formula; functional; interface spacing [Å]
Sn(100) in contact with β-YF3-type YF3(111); r2SCAN+rVV10; 2.50
Os(0001) in contact with Al2O3(0001) (corundum type); r2SCAN+rVV10; 2.42
Cu(001) in contact with rutile-type ZnF2(110); r2SCAN+rVV10; 1.69
Ni(001) in contact with calcite-type MgCO3(10−14); r2SCAN+rVV10; 2.17
Hf(0001) in contact with wolframite-type InTaO4(010); r2SCAN+rVV10; 1.22
CoAl(110) in contact with rock salt-type HfC(110); r2SCAN+rVV10; 1.97
Pt3Sn(111) on BN(0001) (layered boron nitride structure); r2SCAN+rVV10; 3.45
Zn(0001) in contact with pseudobrookite-type Ta3N5(011); r2SCAN+rVV10; 1.32
Ag(001) in contact with fluorite-type BaF2(111); r2SCAN+rVV10; 2.56
Au(111) in contact with rock salt-type MgO(110); r2SCAN+rVV10; 2.43
Au(111) in contact with BaO-terminated cubic perovskite-type BaSnO3(001); r2SCAN+rVV10; 2.91
Cu(111) in contact with rock salt-type KBr(001); r2SCAN+rVV10; 2.95
Y(0001) in contact with FeSi-type CoSi(110); r2SCAN+rVV10; 1.77
RuAl(110) in contact with SiC(110) (zinc blende type); r2SCAN+rVV10; 1.85
Ag(111) in contact with SiC(110) (zinc blende type); r2SCAN+rVV10; 2.14